Calculated properties

Crystal	Space group	Functional	In 5s partial density of states at the Fermi level per eV per In atom	In 5p partial density of states at the Fermi level per eV per In atom	Ga 4s partial density of states at the Fermi level per eV per Ga atom	Ga 4p partial density of states at the Fermi level per eV per Ga atom
Mg6In2Ga	P-62m	DFT-r2SCAN	0.067	0.49	0.077	0.38